formula, symmetry, method, remark, result
NiAs-type PtSb, "P63/mmc, No. 194", PBEsol, -, conventional cell volume 82.31 Å³; number of atoms in the cell 4
BaPtSi3, "I4mm, No. 107", PBE, -, conventional cell volume 198.9 Å³; number of formula units Z 2
RhPdIn2, Pm-3m, rVV10, -, conventional cell volume (16 atoms) 285.5 Å³
trirutile Cr2WO6, -, HSE06, not the ground state, conventional cell volume 185.6 Å³; number of atoms in the cell 18
CaIn, "Pm-3m, No. 221", r²SCAN, -, conventional cell volume (Z = 1) 56.80 Å³
AgAlB4C4, "P2/m, No. 10", PET-OMAD-S (machine-learned potential), -, conventional cell volume (Z = 1) 94.46 Å³
Sb2PCl, "P3m1, No. 156", LDA, -, conventional cell volume 295.1 Å³; number of formula units Z 3; volume per atom 24.59 Å³
Ag2ZnSiO4, P-3m1, PBE+D3(BJ), -, conventional cell volume (Z = 1) 99.76 Å³